Simulation summary

| Crystal | Space group | Functional | Effective density of states in the valence band at 300 K [per cm³] | VB1–VB2 splitting in the spin channel of the VBM [eV] | Energy spacing ΔE between the α- and β-spin valence-band tops [eV] |
|---|---|---|---|---|---|
| Ba2EuSbO6 | Fm-3m | r²SCAN | 1.6e+20 | 0.00 | 0.65 |
| CsTlCuCl6 | C2 | r²SCAN+rVV10 | 2e+20 | 0.39 | 0.15 |